{"compound": "CsKCl2F2", "space_group": "I4mm", "method": "DFT (r2SCAN)", "volume of the unit cell [Å³]": 309.1, "number of atoms in the cell": 12, "volume per atom [Å³]": 25.76}
{"compound": "LiCuMg2Te2I2", "space_group": "P-42_1m", "method": "hybrid DFT (HSE06)", "volume of the unit cell (Z = 2) [Å³]": 519.4}
{"compound": "Hf3Zr3RuBi2", "space_group": "P-62m", "method": "AM05", "unit cell volume (9 atoms) [Å³]": 193.6}
{"compound": "PbHg2ZnTe4", "space_group": "P1", "method": "DFT (PBEsol)", "volume of the unit cell [Å³]": 514.3, "number of formula units Z": 2}
{"compound": "perovskite-type CdVO3", "method": "DFT (r2SCAN)", "unit-cell volume (20 atoms) [Å³]": 211.2}
{"compound": "Rb2AuF", "space_group": "R-3m", "method": "SevenNet-0+D3(BJ) (machine-learned potential)", "unit cell volume (hexagonal axes, Z = 3) [Å³]": 379.3}
{"compound": "HfZr2NbO8", "space_group": "Pmm2", "method": "DFT (PBEsol)", "conventional cell volume [Å³]": 129.8, "number of atoms in the cell": 12}
{"compound": "CoPt2Cu3", "space_group": "Pmmm", "method": "PET-OMat-S (machine-learned potential)", "unit cell volume [Å³]": 78.41, "number of atoms in the cell": 6, "volume per atom [Å³]": 13.07}
{"compound": "AgTiVO5", "space_group": "C2/c", "method": "DFT (r2SCAN)", "volume of the conventional unit cell (32 atoms) [Å³]": 402.6, "volume per atom [Å³]": 12.58}
{"compound": "Zr2Nb2AlGa", "space_group": "Cmcm", "method": "hybrid DFT (HSE06)", "cell volume [Å³]": 457.0, "number of atoms in the cell": 24, "volume per atom [Å³]": 19.04}
{"compound": "cubic perovskite YAlO3", "space_group": "Pm-3m", "method": "optB88-vdW", "unit-cell volume [Å³]": 51.41, "number of atoms in the cell": 5, "volume per atom [Å³]": 10.28}
{"compound": "Hg2Zn4Se3Te3", "space_group": "P3m1", "method": "RPBE+D4+SOC", "unit cell volume [Å³]": 327.0, "number of atoms in the cell": 12}
{"compound": "CrMnAs2", "space_group": "Pmc21", "method": "MACE-MPA-0 (machine-learned potential)", "unit cell volume [Å³]": 120.1, "number of formula units Z": 2}
{"compound": "Sc7Pt2S2", "space_group": "Imm2", "method": "DFT (r2SCAN)", "cell volume V [Å³]": 433.2, "number of formula units Z": 2, "volume per atom [Å³]": 19.69}
{"compound": "HfTiGe2", "space_group": "P21/m", "method": "DFT (PBEsol)", "cell volume V [Å³]": 134.4, "number of atoms in the cell": 8}
{"compound": "RuIn2", "space_group": "P4/mmm", "method": "DFT (r2SCAN)", "unit cell volume [Å³]": 63.17, "number of formula units Z": 1}
{"compound": "Nb4CuAgAl6", "space_group": "C2/m", "method": "DFT (PBEsol)", "volume of the conventional unit cell (Z = 2) [Å³]": 378.2, "volume per atom [Å³]": 15.76}
{"compound": "Ni2Ge", "space_group": "P63/mmc", "method": "PET-OMat-S (machine-learned potential)", "unit cell volume [Å³]": 71.08, "number of atoms in the cell": 6}
{"compound": "GaAl2BP4", "space_group": "R3m", "method": "DFT (PBEsol)", "volume of the conventional unit cell (hexagonal axes, 24 atoms) [Å³]": 435.0}
{"compound": "Co3PtGa5", "space_group": "R3m", "method": "DFT (r2SCAN)", "unit cell volume (hexagonal axes) [Å³]": 364.0, "number of formula units Z": 3}
{"compound": "Ga5Al3P5As3", "space_group": "Pm", "method": "DFT (r2SCAN)", "unit cell volume [Å³]": 345.1, "number of atoms in the cell": 16, "volume per atom [Å³]": 21.57}
{"compound": "W2MoS6O3", "space_group": "Cmmm", "method": "DFT (PBEsol)", "conventional cell volume [Å³]": 542.6, "number of atoms in the cell": 24}
{"compound": "Hg2PbSSe2", "space_group": "P3m1", "method": "DFT (PBEsol)", "unit cell volume (Z = 2) [Å³]": 366.5, "volume per atom [Å³]": 30.54}
{"compound": "AgCuIn2Se4", "space_group": "I-42m", "method": "PET-OMAD-S (machine-learned potential)", "conventional cell volume (Z = 2) [Å³]": 409.9}